Within HSEsol, LaOs4Sb12 (space group Im-3) is found to have a conventional cell volume (34 atoms) of 790.2 Å³ and a volume per atom of 23.24 Å³.
MoSTe (space group R3m) was studied in rev-vdW-DF2, where its volume of the conventional unit cell (hexagonal axes, 9 atoms) equals 191.0 Å³.
tetragonal MgMn2B2 (space group P4/mbm, tetragonal) was studied in r²SCAN, where its unit-cell volume equals 104.8 Å³ and its number of atoms in the cell equals 10.
Fe2MoO4 (space group Imma) was studied in r2SCAN+U, where its cell volume V equals 324.2 Å³, its number of formula units Z equals 4 and its volume per atom equals 11.58 Å³.
Within PET-OMat-S+D3(BJ) (machine-learned potential), rock-salt potassium chloride is found to have a unit cell volume (8 atoms) of 245.7 Å³.
Within PET-OMat-S (machine-learned potential), Zr4CN3 (space group Pmmm) is found to have a unit-cell volume (Z = 1) of 98.98 Å³.
Within r²SCAN, tetragonal Ta2Ni2Ir (space group P4/mbm, tetragonal) is found to have a unit cell volume of 139.8 Å³, a number of atoms in the cell of 10 and a volume per atom of 13.98 Å³.
Ti2CN (space group P4/mmm) was studied in GGA-PBEsol, where its volume of the conventional unit cell (4 atoms) equals 38.33 Å³.
trigonal HgMnSbI6 (space group P312, trigonal) was studied in r2SCAN+U+rVV10, where its unit cell volume equals 343.5 Å³ and its number of formula units Z equals 1.
Within r2SCAN+U, Ca2FeClF6 (space group P4/mmm) is found to have a volume of the unit cell of 195.3 Å³, a number of formula units Z of 1 and a volume per atom of 19.53 Å³.
Within GGA-PBEsol, monoclinic Cs2Ca2PAs (space group P21/m, monoclinic) is found to have a volume of the conventional unit cell of 416.1 Å³ and a number of formula units Z of 2.
orthorhombic Sr2SnSe3 (space group Imm2, orthorhombic) was studied in r2SCAN+rVV10, where its unit cell volume (12 atoms) equals 356.8 Å³ and its volume per atom equals 29.73 Å³.
Cu2InAlTe4 (space group I-4) was studied in GGA-PBEsol, where its volume of the unit cell equals 451.9 Å³ and its number of atoms in the cell equals 16.
cuprite (copper(I) oxide) was studied in LDA, where its volume of the conventional unit cell equals 74.28 Å³, its number of formula units Z equals 2 and its volume per atom equals 12.38 Å³.
rhombohedral La2PtAu (space group R-3m, rhombohedral) was studied in HSE06, where its unit cell volume (hexagonal axes, Z = 3) equals 346.4 Å³ and its volume per atom equals 28.87 Å³.
Within GGA-PBEsol, tetragonal Ag2MgSiTe4 (space group I-42m, tetragonal) is found to have a unit-cell volume of 486.8 Å³ and a number of formula units Z of 2.